DFT results

With DFT-PBE, we obtain for YRhPd4Au2 (P4/mmm) a unit-cell volume (8 atoms) of 135.7 Å³ and a volume per atom of 16.96 Å³. Calculations on FeNiAgPb (P4mm) with DFT-PBEsol yield a unit-cell volume of 62.99 Å³ and a number of atoms in the cell of 4. Calculations on MnCl3 (manganic chloride) (Cc) with r²SCAN+rVV10 yield a unit-cell volume (16 atoms) of 355.0 Å³. Calculations on NaC2N2Br (C2/m) with PET-MAD-S 1.6 (machine-learned potential) yield a unit-cell volume (12 atoms) of 226.4 Å³. Calculations on ordered In1.25Ga0.25Al0.5NP (Pm) with PET-OMAD-S (machine-learned potential) yield a unit-cell volume of 292.2 Å³ and a number of atoms in the cell of 16. With DFT (LDA), we obtain for ScGeSe2I (I-4m2) a unit-cell volume of 288.0 Å³ and a number of formula units Z of 2. Calculations on Ni2Cu3Au2 (C2/m) with DFT-r2SCAN yield a unit-cell volume (14 atoms) of 181.2 Å³. Calculations on CuSbTe2 (copper antimony ditelluride) (R3m) with DFT-r2SCAN yield a unit-cell volume (hexagonal axes) of 350.2 Å³ and a number of atoms in the cell of 12. Calculations on HfSn3O8 (C222) with DFT-r2SCAN yield a unit-cell volume of 330.0 Å³ and a number of formula units Z of 2. Calculations on LiPtAu2O4 (P2/m) with DFT-r2SCAN yield a unit-cell volume of 97.76 Å³ and a number of atoms in the cell of 8. With DFT-r2SCAN, we obtain for LaYCuAg (P4mm) a unit-cell volume of 95.96 Å³, a number of formula units Z of 1 and a volume per atom of 23.99 Å³. With MS2, we obtain for RbScTe2 (P-3m1) a unit-cell volume of 137.8 Å³ and a number of formula units Z of 1. With DFT-r2SCAN, we obtain for Ta4CoB (P4/mcc) a unit-cell volume of 173.6 Å³ and a number of formula units Z of 2. With MACE-MPA-0 (machine-learned potential), we obtain for ordered CdS0.25Se0.25Te0.5 (P3m1) a unit-cell volume of 260.1 Å³ and a number of atoms in the cell of 8. With DFT-r2SCAN, we obtain for MgHfPt2Sb2 (I-42d) a unit-cell volume of 509.3 Å³, a number of formula units Z of 4 and a volume per atom of 21.22 Å³. Calculations on Lu2ZnGe2 (Immm) with MACE-MPA-0 (machine-learned potential) yield a unit-cell volume (Z = 2) of 201.7 Å³ and a volume per atom of 20.17 Å³. Calculations on ScHfP2 (I4_1/amd) with r²SCAN+rVV10 yield a unit-cell volume (16 atoms) of 288.8 Å³ and a volume per atom of 18.05 Å³. With r²SCAN+D3(BJ), we obtain for NaScBi2O6 (R3) a unit-cell volume (hexagonal axes) of 415.8 Å³, a number of atoms in the cell of 30 and a volume per atom of 13.86 Å³. With SevenNet-0 (machine-learned potential), we obtain for TiCoNiSi6 (P3m1) a unit-cell volume (Z = 1) of 128.0 Å³ and a volume per atom of 14.22 Å³. Calculations on In5P3As2 (Imm2) with DFT-r2SCAN yield a unit-cell volume of 536.3 Å³ and a number of formula units Z of 2. With DFT-r2SCAN, we obtain for Ni2VSb (P6_3/mmc) a unit-cell volume (8 atoms) of 114.3 Å³. With DFT-PBE, we obtain for RbSnF3 (Pm-3m) a unit-cell volume of 105.9 Å³ and a number of atoms in the cell of 5. With DFT-PBEsol, we obtain for Ba2PbTi3O9 (P4/mmm) a unit-cell volume (Z = 1) of 185.3 Å³. With PET-OMat-S (machine-learned potential), we obtain for ZnTe (zinc telluride) (P6_3mc) a unit-cell volume (Z = 4) of 236.4 Å³.